Crystal & Space group & Functional & Electrons per atom (filled shells, Pb 6s) & Band centre from the valence band top (filled shells, Pb 6s) [eV] & Electrons per atom (filled shells, Pb 6p) & Electrons per atom (filled shells, Hf 5d) & Electrons per atom (filled shells, Se 4p) & Band centre from the valence band top (filled shells, Se 4p) [eV] \\
\hline
sodium lead hafnium selenide Na2Pb3HfSe6 & C2/m, monoclinic & r2SCAN+rVV10 & 1.9 & -7.61 & 1.6 & 2.6 & 4.7 & -2.63 \\